First-principles data

HfPdSi (Pnma) was studied in PBEsol+DMFT, where its γ equals 0.396 mJ/(mol K²).
The (11-20) face of Ru3Rh3Co (R3m) (4.0 Å thin film) was studied in PBEsol+DMFT, where its γ equals 73.08 mJ/(mol K²).
Within PBEsol+DMFT, Zr4CrS4 (I4/m) is found to have a γ of 11.655 mJ/(mol K²).
Within PBEsol+DMFT, HfZrVN2 (Cm) (keeping the HfZrTiN2 lattice) is found to have a γ of 6.015 mJ/(mol K²).
Within PBEsol+DMFT, Fe2PtAl3 (P4/mmm) is found to have a γ of 19.134 mJ/(mol K²).
Ta4Cr (R-3m) was studied in PBEsol+DMFT, where its γ equals 16.540 mJ/(mol K²).
Within PBEsol+DMFT, ReVB2 (Amm2) is found to have a γ of 5.524 mJ/(mol K²).
Within PBEsol+DMFT, CuVO3 (Cmcm) is found to have a γ of 27.625 mJ/(mol K²).
Within PBEsol+DMFT, Li2CdCoN2 (Cm) is found to have a γ of 11.502 mJ/(mol K²).
Within PBEsol+DMFT, FeIr4 (I4/m) (remark: not the ground state) is found to have a γ of 32.395 mJ/(mol K²).
Within PBEsol+DMFT, the (110) face of Co2Pt3 (I4/mmm) (3.8 Å thin film) is found to have a γ of 152.20 mJ/(mol K²).
Zr6IrCo (I4/mmm) was studied in PBEsol+DMFT, where its γ equals 46.088 mJ/(mol K²).